DFT results

According to DFT-HSE06, Y$_2$Mn$_3$OsSi$_4$ in P$\bar{4}$m2, #115 (remark: another spin order may be lower) has a magnetic moment of 11.18 μB per formula unit.
At the DFT-PBEsol level, tsumoite (BiTe) shows a total spin moment of 0.00 μB per formula unit.